crystal & space group & functional & result \\
\hline
Rb4NiSbCl12 & Cmmm & r²SCAN+U+rVV10 & sizes of spin moments (with spin-orbit coupling, Ni) 1.20 μB; net spin moment (with spin-orbit coupling) 1.00 μB per formula unit \\
YbRu2 & P63/mmc & r²SCAN & sizes of spin moments (with spin-orbit coupling, Yb) 0.26 μB; net spin moment (with spin-orbit coupling) 0.90 μB per formula unit \\
YCm4N5 & I4/m & r²SCAN & sizes of spin moments (with spin-orbit coupling, Cm) 6.29 μB; net spin moment (with spin-orbit coupling) 27.25 μB per formula unit \\
LiInPu2Cl8 & P2/m & r²SCAN+rVV10 & sizes of spin moments (with spin-orbit coupling, Pu) 4.52 μB \\
IrMoO6 & P21/c & r²SCAN & sizes of spin moments (with spin-orbit coupling, Ir) 0.50 μB \\
V2MoTe2Se4 & P3m1 & r²SCAN+rVV10 & sizes of spin moments (with spin-orbit coupling, V) 1.11 μB \\
TiTa4Se8 & P63/mmc & r²SCAN & sizes of spin moments (with spin-orbit coupling, Ti) 0.80 μB; net spin moment (with spin-orbit coupling) 0.90 μB per formula unit \\
Hf2TiFe3 & P4/mmm & r²SCAN & sizes of spin moments (with spin-orbit coupling, Ti) 0.50 μB; net spin moment (with spin-orbit coupling) 0.25 μB per formula unit \\
TaCo4Zn3 & I4/mmm & r²SCAN & sizes of spin moments (with spin-orbit coupling, Co) 1.25 μB \\
Np2PuO6 & Immm & r²SCAN+U & sizes of spin moments (with spin-orbit coupling, Np) 2.54 μB; sizes of spin moments (with spin-orbit coupling, Pu) 3.50 μB \\
LiAc2WO6 & P21/c & r²SCAN+U & sizes of spin moments (with spin-orbit coupling, W) 0.42 μB \\
FeWCl5 & C2/c & r²SCAN+U+rVV10 & sizes of spin moments (with spin-orbit coupling, Fe) 3.56 μB; sizes of spin moments (with spin-orbit coupling, W) 1.86 μB \\
CuMg3Sn2S8 & Imm2 & r²SCAN & sizes of spin moments (with spin-orbit coupling, Cu) 0.33 μB; net spin moment (with spin-orbit coupling) 0.98 μB per formula unit \\
Nb2VTe4Se2 & P3m1 & r²SCAN+rVV10 & sizes of spin moments (with spin-orbit coupling, Nb) 0.51 μB; sizes of spin moments (with spin-orbit coupling, V) 1.38 μB; sizes of spin moments (with spin-orbit coupling, Se) 0.15 μB; net spin moment (with spin-orbit coupling) 2.75 μB per formula unit \\
Fr2KNiF6 & I4/mmm & r²SCAN+U & sizes of spin moments (with spin-orbit coupling, Ni) 0.91 μB; net spin moment (with spin-orbit coupling) 1.00 μB per formula unit \\
Ta4WCr & P4/mmm & r²SCAN & sizes of spin moments (with spin-orbit coupling, Cr) 0.82 μB \\
RbNaPaBr6 & P-31c & r²SCAN+rVV10 & sizes of spin moments (with spin-orbit coupling, Pa) 0.90 μB; net spin moment (with spin-orbit coupling) 0.94 μB per formula unit \\
Ce2CI2 & R-3m & r²SCAN+rVV10 & sizes of spin moments (with spin-orbit coupling, Ce) 0.78 μB; sizes of spin moments (with spin-orbit coupling, C) 0.18 μB; net spin moment (with spin-orbit coupling) 1.86 μB per formula unit \\
Rb2CaIrO6 & Fm-3m & r²SCAN & sizes of spin moments (with spin-orbit coupling, Ir) 0.28 μB; net spin moment (with spin-orbit coupling) 0.80 μB per formula unit \\
NbV2Sn & P4/mmm & r²SCAN & sizes of spin moments (with spin-orbit coupling, V) 1.50 μB \\
CrTaO4 & I41md & r²SCAN+U & sizes of spin moments (with spin-orbit coupling, Cr) 2.44 μB \\
AgPbCdO4 & Imma & r²SCAN & sizes of spin moments (with spin-orbit coupling, Ag) 0.43 μB \\
Na2BaNpBr8 & P2/m & r²SCAN+rVV10 & sizes of spin moments (with spin-orbit coupling, Np) 2.82 μB \\
Hf3Mn8In & P3m1 & r²SCAN & sizes of spin moments (with spin-orbit coupling, Hf) 0.22 μB \\
Tl3U3HfS8 & R-3m & r²SCAN+rVV10 & sizes of spin moments (with spin-orbit coupling, U) 2.27 μB \\
Tl3Bi3USe8 & R-3m & r²SCAN+rVV10 & sizes of spin moments (with spin-orbit coupling, U) 1.83 μB \\
BiIn2IrO8 & Cmmm & r²SCAN & sizes of spin moments (with spin-orbit coupling, Ir) 0.74 μB \\
Li2CoI4 & I-42m & r²SCAN+U+rVV10 & sizes of spin moments (with spin-orbit coupling, Co) 2.60 μB \\
CsAgUSe3 & Cmcm & r²SCAN+rVV10 & sizes of spin moments (with spin-orbit coupling, U) 1.89 μB; net spin moment (with spin-orbit coupling) 1.91 μB per formula unit \\
CsOsH2Br8 & P-1 & r²SCAN+rVV10 & sizes of spin moments (with spin-orbit coupling, Os) 1.55 μB \\
Na3NpSn2Te6 & C2/m & r²SCAN+rVV10 & sizes of spin moments (with spin-orbit coupling, Np) 3.13 μB \\
UTeF & P-6m2 & r²SCAN & sizes of spin moments (with spin-orbit coupling, U) 2.35 μB; net spin moment (with spin-orbit coupling) 2.89 μB per formula unit \\